Simulation summary

Formula & Symmetry & Method & Result \\
\hline
tetragonal Al4Ga2Si5P5 & P-4m2 & r²SCAN & conventional cell volume 329.0 Å³; number of formula units Z 1; volume per atom 20.56 Å³ \\
monoclinic Al3Cr2Ti4C3 & C2/c & r²SCAN & unit cell volume 613.4 Å³; number of formula units Z 4 \\
stannite-type CZSiS & - & r2SCANh & cell volume V (16 atoms) 286.9 Å³ \\
orthorhombic FeLiGeO4 & Imma & HSE & unit cell volume (28 atoms) 283.4 Å³ \\
hexagonal Cd3Au2Y3 & P-62m & PET-OMat-S (machine-learned potential) & conventional cell volume 195.7 Å³; number of atoms in the cell 8 \\
cubic ZnCo2Fe & Fm-3m & HISS & volume of the unit cell 203.9 Å³; number of formula units Z 4; volume per atom 12.74 Å³ \\
tetragonal AlMn2Si & I4/mmm & r2SCAN+rVV10 & unit-cell volume 98.25 Å³; number of formula units Z 2; volume per atom 12.28 Å³ \\
indium monophosphide & - & PET-OMat-S (machine-learned potential) & unit cell volume 211.6 Å³; number of formula units Z 4 \\